Crystal, Space group, System, Theory, Result
Ba3NF3, P21/m, Ba_i, r2SCAN with HSE06 band edges, N_unpaired (q = +2) 0.00; N_unpaired (q = +1) 1; N_unpaired (q = 0) 2
AlZnON, Pca21, valence-band holes, HSE06 + spin-orbit coupling, (S²σ/τ)_max at T = 300 K 8.4 ×10¹⁰ W/(m K² s); (S²σ/τ)_max at T = 600 K 22 ×10¹⁰ W/(m K² s); (S²σ/τ)_max at T = 900 K 34 ×10¹⁰ W/(m K² s)